Simulation summary

| Compound | Symmetry | Theory | Remark | Result |
|---|---|---|---|---|
| Ga5NPAs3 | Cm | DFT-PBEsol | - | volume of the conventional unit cell (Z = 2) 388.3 Å³ |
| Rb2UF6 (rubidium hexafluorouranate(IV)) | P-62m | LDA+U | - | volume of the conventional unit cell 141.1 Å³; number of atoms in the cell 9; volume per atom 15.68 Å³ |
| MgZn2O3 (magnesium zinc oxide) | I4/mmm | MS-B86bl | doubtful: the cell isn't fully relaxed | volume of the conventional unit cell (12 atoms) 119.3 Å³ |
| Hf4O2N3 | Cm | MACE-MPA-0 (machine-learned potential) | - | volume of the conventional unit cell 226.4 Å³; number of formula units Z 2 |
| intermetallic BaMg3Zn | P21/m | DFT-r2SCAN | - | volume of the conventional unit cell 282.2 Å³; number of atoms in the cell 10 |
| Y2Ti3O9 (yttrium titanium oxide) | Pnma | DFT-r2SCAN | - | volume of the conventional unit cell 655.2 Å³; number of formula units Z 4; volume per atom 11.70 Å³ |
| Na4WO5 (sodium tungsten oxide) | P-1 | DFT-r2SCAN | - | volume of the conventional unit cell (Z = 2) 237.4 Å³; volume per atom 11.87 Å³ |
| CaRuO3 (calcium ruthenium trioxide) | Imma | DFT-PBEsol | - | volume of the conventional unit cell (20 atoms) 224.4 Å³ |
| intermetallic YNi2Al | P63/mmc | MACE-MPA-0 (machine-learned potential) | - | volume of the conventional unit cell (8 atoms) 135.0 Å³; volume per atom 16.87 Å³ |
| Li12Au4SO11 | Amm2 | MACE-MPA-0 (machine-learned potential) | - | volume of the conventional unit cell 655.5 Å³; number of atoms in the cell 56 |
| SrHg5 | C2/m | DFT-r2SCAN | - | volume of the conventional unit cell (Z = 2) 316.7 Å³ |
| WMo3S8 (tungsten molybdenum sulfide) | P-6m2 | GFN1-xTB (tight binding) | doubtful: it relaxed to a cell whose proportions differ from the given one's by over 8% | volume of the conventional unit cell 210.7 Å³; number of atoms in the cell 12 |
| KTlTe (potassium thallium telluride) | Pnma | r2SCAN+rVV10 | - | volume of the conventional unit cell 432.7 Å³; number of formula units Z 4 |
| NaGaS2 | I4/mcm | DFT-r2SCAN | - | volume of the conventional unit cell 322.7 Å³; number of atoms in the cell 16; volume per atom 20.17 Å³ |
| KAuI2 | I4/mcm | r2SCAN+rVV10 | - | volume of the conventional unit cell (16 atoms) 605.6 Å³ |
| intermetallic Ti6Mn5Ir | Immm | DFT-r2SCAN | - | volume of the conventional unit cell (Z = 2) 329.5 Å³ |
| ZrTi3B2 (zirconium titanium boride) | Cm | DFT-r2SCAN | - | volume of the conventional unit cell 168.2 Å³; number of formula units Z 2 |
| TaSe2 (tantalum diselenide) | P63/mmc | DFT (LDA) | - | volume of the conventional unit cell (Z = 2) 126.2 Å³; volume per atom 21.04 Å³ |
| AlYO3 (aluminum yttrium oxide) | P3m1 | DFT-PBE | - | volume of the conventional unit cell (Z = 1) 63.13 Å³; volume per atom 12.63 Å³ |
| intermetallic Pd4Cu5 | I4/mmm | DFT-PBEsol | - | volume of the conventional unit cell (18 atoms) 232.2 Å³ |
| cubic rubidium manganese fluoride | - | DFT-r2SCAN | - | volume of the conventional unit cell (Z = 1) 75.90 Å³ |
| intermetallic Sr2Sn | Fm-3m | PET-MAD-S 1.6 (machine-learned potential) | - | volume of the conventional unit cell 517.2 Å³; number of formula units Z 4 |
| Rb4GaVF12 | P-3m1 | DFT-PBEsol | - | volume of the conventional unit cell 308.4 Å³; number of formula units Z 1 |
| V3S2 (vanadium sulfide) | I4/mmm | r2SCAN+rVV10 | - | volume of the conventional unit cell (Z = 2) 145.9 Å³ |